When tetragonal InAl2BN4 (P-42m) (-2% uniaxial strain along [001]) is calculated with PBE0@PBE, the calculated band gap is 3.9 eV.
We ran AM05 on tetragonal BaFCl (P4/nmm) (on the lattice of SrFCl) and found that its calculated band gap is 4.9 eV.
We ran hybrid DFT (HSE06) on ferroelectric RbH2PO4 and found that its calculated band gap is 7.0 eV.
We ran hybrid DFT (HSE06) on hydrophilite (CaCl2) and found that its calculated band gap is 7.1 eV. Measurements on it find a band gap of 10.5 eV (single crystal, XPS and quantum yield).